Q: What does r2SCAN give for tetragonal TiNb3Al8 (P4/mmm)?
A: The unit cell volume (Z = 3) is 576.0 Å³ and the volume per atom is 16.00 Å³.

Task: estimate the r2SCAN result for rhombohedral V2HO (R-3m).
Answer: unit cell volume (hexagonal axes) 100.1 Å³ and number of formula units Z 3

Q: What does PBEsol give for trigonal CsNaCd2P2 (P-3m1)?
A: The unit cell volume is 157.2 Å³ and the number of formula units Z is 1.

Task: estimate the PET-MAD-S 1.6 (machine-learned potential) result for cubic Ti4C (Pm-3m).
Answer: unit cell volume (Z = 1) 75.09 Å³ and volume per atom 15.02 Å³

Task: estimate the PBE+U result for orthorhombic RbNiF4 (Pmmn).
Answer: unit cell volume (24 atoms) 366.0 Å³ and volume per atom 15.25 Å³

Q: What does LDA give for orthorhombic Sn2NF4I (Pmmm)?
A: The unit cell volume is 176.4 Å³ and the number of atoms in the cell is 8.

Task: estimate the r²SCAN+rVV10 result for monoclinic Sn2Ge2Se3Te (Pm).
Answer: unit cell volume 215.7 Å³ and number of formula units Z 1

Task: estimate the PET-MAD-S 1.6 (machine-learned potential) result for rhombohedral Cs2Rb2CdP2 (R-3m).
Answer: unit cell volume (hexagonal axes, 21 atoms) 908.8 Å³

Task: estimate the r²SCAN+U+rVV10 result for Mo2Cl9 (P1).
Answer: unit cell volume (11 atoms) 278.9 Å³ and volume per atom 25.35 Å³

Q: What does PBEsol give for TaOsAgO6 (P312)?
A: The unit cell volume (Z = 1) is 111.3 Å³ and the volume per atom is 12.37 Å³.

Q: What does r2SCAN give for NaCa4AsO3 (P-6m2)?
A: The unit cell volume (9 atoms) is 209.5 Å³ and the volume per atom is 23.28 Å³.

Task: estimate the r²SCAN+D3(BJ) result for triclinic Mo4Se5STe2 (P1).
Answer: unit cell volume 257.5 Å³ and number of formula units Z 1

Q: What does PBEsol give for tetragonal TaNb3 (P4/nmm)?
A: The unit cell volume is 140.4 Å³ and the number of atoms in the cell is 8.

Q: What does HSE06 give for monoclinic FeSe2 (C2/m)?
A: The unit cell volume (18 atoms) is 308.7 Å³.

Q: What does MACE-MPA-0 (machine-learned potential) give for tetragonal KHF2?
A: The unit cell volume (16 atoms) is 231.0 Å³.

Task: estimate the r2SCAN result for BaSc2OF6 (Cmcm).
Answer: unit cell volume 561.2 Å³, number of formula units Z 4 and volume per atom 14.03 Å³

Task: estimate the MACE-MPA-0+D3(BJ) (machine-learned potential) result for BeCd3Te4 (P-43m).
Answer: unit cell volume 251.0 Å³ and number of atoms in the cell 8

Q: What does PBEsol give for orthorhombic Al2B4N3P3 (C222)?
A: The unit cell volume is 243.0 Å³ and the number of formula units Z is 2.

Q: What does PBEsol give for tetragonal CaZrNbVO8 (I-4m2)?
A: The unit cell volume (24 atoms) is 314.7 Å³ and the volume per atom is 13.11 Å³.

Q: What does PBE give for orthorhombic FeO(OH) (P2_12_12_1)?
A: The unit cell volume (16 atoms) is 223.5 Å³ and the volume per atom is 13.97 Å³.

Q: What does PET-OMat-S (machine-learned potential) give for orthorhombic W6CoPtNi4 (Amm2)?
A: The unit cell volume (24 atoms) is 329.9 Å³.

Q: What does PET-OMAD-S (machine-learned potential) give for tetragonal HfZrTi2O8 (P-4m2)?
A: The unit cell volume is 151.8 Å³, the number of formula units Z is 1 and the volume per atom is 12.65 Å³.

Q: What does PBEsol give for Au4Cu3 (I4/mmm)?
A: The unit cell volume (14 atoms) is 204.4 Å³.

Q: What does CHGNet 0.3.0+D3(BJ) (machine-learned potential) give for CS2 (P42/mnm) (remark: doubtful: it relaxed to a cell whose proportions differ from the given one's by over 8%)?
A: The unit cell volume (6 atoms) is 181.2 Å³ and the volume per atom is 30.19 Å³.

Task: estimate the MACE-MPA-0 (machine-learned potential) result for Y2TaNbO8 (P-1).
Answer: unit cell volume 162.6 Å³ and number of formula units Z 1

Q: What does PBEsol give for NaBiSeTe (R3m)?
A: The unit cell volume (hexagonal axes) is 349.8 Å³ and the number of formula units Z is 3.

Task: estimate the r²SCAN+rVV10 result for orthorhombic Tl2P2S6 (Immm).
Answer: unit cell volume (20 atoms) 484.6 Å³

Q: What does r2SCAN give for δ-TaN (Fm-3m)?
A: The unit cell volume (Z = 4) is 84.94 Å³.

Task: estimate the r2SCAN result for tetragonal MgBeGe2As4 (I-4).
Answer: unit cell volume 354.9 Å³ and number of formula units Z 2

Q: What does PBEsol give for tetragonal MgCoO2 (P4/mmm) (remark: not the ground state)?
A: The unit cell volume is 36.14 Å³ and the number of formula units Z is 1.

Q: What does HSE06 give for monoclinic TlIF4 (C2/m)?
A: The unit cell volume is 279.5 Å³ and the number of formula units Z is 2.

Q: What does r²SCAN+rVV10 give for orthorhombic ZnSe (Pnnm)?
A: The unit cell volume (56 atoms) is 1264 Å³.